Simulation summary

## Al1 Be6 Cu1 Mg4 Te16 Zn4 (I-4), Li_{Be}
the study of a defect in HSE06 (with r2SCAN's lattice and size correction) results
defect's acceptor level by HSE06, above the valence-band top: 0.38 eV
defect's deepest level by HSE06, from the nearer band edge: 0.38 eV

## NaCN₂H (Pbcm), O_{N}
the study of a defect in HSE06 (with r2SCAN+rVV10's lattice and size correction) results
defect's acceptor level by HSE06, above the valence-band top: 2.28 eV
defect's deepest level by HSE06, from the nearer band edge: 2.28 eV
dopant donor level below the conduction-band bottom, by HSE06: 3.38 eV